Fe5B6 (Cmmm), (001) surface, ending in half a plane of Fe2B4 over Fe3B2 by r2SCAN meta-GGA -> mean tensile surface stress (τ11 + τ22)/2 1.7 N/m
Ru2SiGe (Fm-3m, cubic), superlattice period 1 + 1 by r2SCAN meta-GGA -> formation energy -0.4 eV/atom